DFT results

We ran r2SCAN on Sc5Sn2Si2 [Cmce] and found that its total DOS at the Fermi energy calculated with SOC is 0.36 per eV per atom.
We ran r2SCAN on Gd2Ir3Al9 [Cmcm] and found that its total DOS at the Fermi energy calculated with SOC is 0.32 per eV per atom.
We ran r²SCAN+U on BaSrCu3CmO7 [Pmm2] and found that its total DOS at the Fermi energy calculated with SOC is 0.23 per eV per atom.
We ran r2SCAN on La2ScPt3Al4 [P-4m2] and found that its total DOS at the Fermi energy calculated with SOC is 0.66 per eV per atom and its atomization energy per atom with SOC is 5.15 eV/atom.